DFT results

B₂CuIr₅Mg₂ [P4/mbm, #127] by r2SCAN meta-GGA → unit-cell volume 254.4 Å³, number of atoms in the cell 20
Al₄AsSb₃ [P4̄m2, #115] by DFT (PBEsol) → cell volume 221.1 Å³, number of formula units Z 1, volume per atom 27.64 Å³
Ni₂Rh₄TaW [P1, #1] by PET-OMat-S (machine-learned potential) → conventional cell volume (Z = 3) 331.9 Å³
FGeH₆N [R3m, #160] by r2SCAN+D3(BJ) → unit cell volume (hexagonal axes) 273.8 Å³, number of formula units Z 3
AlB₄Cd [Immm, #71] by DFT (PBEsol) → unit cell volume (Z = 2) 116.4 Å³
O₆Sc₃Y [Ia3̄, #206] by HSE06 hybrid DFT → cell volume (80 atoms) 1006 Å³
Mo [Im-3m] by DFT (PBE) → unit cell volume 31.63 Å³, number of atoms in the cell 2
N₄Si₂Zr [R3̄m, #166] by r2SCAN meta-GGA → volume of the unit cell (hexagonal axes, Z = 3) 236.9 Å³
MgMnTe₂ [P4/nmm, #129] by r2SCAN meta-GGA → volume of the conventional unit cell (Z = 2) 229.4 Å³, volume per atom 28.67 Å³
Al₄CuRu₃ [Pmmm, #47] by OFR2 → unit cell volume (Z = 1) 104.7 Å³
ordered Cs₀.₄Li₀.₆Br [C2/m, #12] by r2SCAN+rVV10 → unit-cell volume (20 atoms) 607.0 Å³
Ba₃La₄O₉ [R3, #146] by DFT (PBEsol) → volume of the conventional unit cell (hexagonal axes, Z = 3) 922.9 Å³